* cubic GeTe (space group Fm-3m, #225): HSE06 hybrid DFT computed bandgap 0.42 eV; vs measured: GeTe (amorphous): optical gap 0.52 eV (298 K, photon energy where absorption coefficient is 100 cm-1)
* Cu2GeS2Se (space group Imm2, #44): r2SCAN meta-GGA absolute value of eQV_zz/h at the sulfur nucleus 22.4 MHz, highest zero-field quadrupole resonance frequency of the S nuclei 11.2 MHz
* AuH6NaSi (space group P1, #1): r²SCAN+rVV10 shifted to the HSE06 gap energy at which direct absorption first reaches 1 per micrometre 4.18 eV, computed E_onset − Eg 0.10 eV, energy at which direct absorption first reaches 10 per micrometre 4.38 eV, α at 589 nm (direct transitions only) 0.00 per μm, ideal solar cell efficiency for a 0.5 μm thick absorber with direct absorption only 0.0 %
* Ce3Cu4Ge4 (space group Immm, #71): r2SCAN meta-GGA DOS(EF) 0.65 per eV per atom
* CrLaMnO8Sr3 (space group Amm2, #38): r²SCAN+U and HSE06 stiffness coefficient c44 77.9 GPa, stiffness coefficient c55 77.9 GPa, stiffness coefficient c66 103 GPa
* NaO3Ta (space group Cmcm, #63): HSE06 hybrid DFT computed bandgap 3.91 eV; vs measured: NaO3Ta (perovskite): band gap 4.0 eV (undoped photocatalyst)
* CsTbZnSe3 (space group Cmcm), at 600 K: r²SCAN+rVV10 κ-weighted median phonon group velocity for transport along the most conductive direction 1.3 km/s, median relaxation time of heat-carrying phonons along the highest-κ direction 4.2 ps
* Fe3Ga (space group Immm, #71), -1% uniaxial strain along [010]: HSE06 hybrid DFT lowest optical phonon frequency at Γ (imaginary shown as negative) 149.3 cm-1